Computed values

MnF3 [C2221], start: HSE06 / G0W0@HSE06 / E<sub>g</sub> (G0W0/HSE06) 3.95 eV / minimum spin-conserving direct band gap (HSE06+G0W0) 4.09 eV / CBM exchange splitting (G0W0, HSE06 starting point) 2.42 eV / VBM exchange splitting ΔE<sub>ex</sub> (G₀W₀/HSE06) 2.96 eV
AgCoF<sub>3</sub> [No. 148], start: HSE06 / G0W0@HSE06 / E<sub>g</sub> (G0W0/HSE06) 4.38 eV / minimum spin-conserving direct band gap (HSE06+G0W0) 4.61 eV / CBM exchange splitting (G0W0, HSE06 starting point) 0.13 eV / VBM exchange splitting ΔE<sub>ex</sub> (G₀W₀/HSE06) 0.92 eV
Ag<sub>3</sub>Mn<sub>2</sub>F<sub>7</sub> [No. 8], start: HSE06 / G0W0@HSE06 / E<sub>g</sub> (G0W0/HSE06) 4.02 eV / minimum spin-conserving direct band gap (HSE06+G0W0) 4.20 eV / CBM exchange splitting (G0W0, HSE06 starting point) 0.00 eV / VBM exchange splitting ΔE<sub>ex</sub> (G₀W₀/HSE06) 0.08 eV
CdVF<sub>4</sub> [No. 14], start: HSE06 / G0W0@HSE06 / E<sub>g</sub> (G0W0/HSE06) 3.24 eV / minimum spin-conserving direct band gap (HSE06+G0W0) 3.27 eV / CBM exchange splitting (G0W0, HSE06 starting point) 0.07 eV / VBM exchange splitting ΔE<sub>ex</sub> (G₀W₀/HSE06) 4.98 eV